Computed values

Formula; Space group; Theory; Result
CuV; P4/mmm; DFT (LDA); volume of the unit cell (Z = 1) 23.42 Å³
K₂TeI₂Cl₄; C2/m; r2SCAN+rVV10; "volume of the conventional unit cell 619.9 Å³; number of formula units Z 2; volume per atom 34.44 Å³"
Hg₂ZnCdSe₃Te; Cm; DFT-PBEsol; "cell volume 454.5 Å³; number of formula units Z 2"
Cu3Au3Ga2; Fmmm; DFT-PBEsol; unit cell volume (Z = 4) 463.5 Å³
chalcopyrite AgAlSe2; I-42d; DFT-r2SCAN; cell volume (16 atoms) 393.1 Å³
TlF-II; -; rev-vdW-DF2; "unit cell volume 175.6 Å³; number of atoms in the cell 8"
TiZrSe₆; Pm; r2SCAN+D3(BJ); "volume of the unit cell 182.5 Å³; number of formula units Z 1; volume per atom 22.81 Å³"
Eu₃O₄Br; P4/mmm; DFT-r2SCAN; "volume of the unit cell (8 atoms) 143.4 Å³; volume per atom 17.93 Å³"
pyrite-type Bi₂Pt; Pa3̄; DFT-r2SCAN; "unit cell volume 310.3 Å³; number of atoms in the cell 12"
Al₄CuNi₅; P4/mmm; MACE-MPA-0 (machine-learned potential); "unit cell volume 118.8 Å³; number of formula units Z 1; volume per atom 11.88 Å³"
ordered Ge₀.₄Si₀.₆; R3̄m; DFT-r2SCAN; "unit cell volume (hexagonal axes) 634.0 Å³; number of atoms in the cell 30; volume per atom 21.13 Å³"
Ni₂CaSi; R3̄m; DFT-r2SCAN; unit cell volume (hexagonal axes, 12 atoms) 201.8 Å³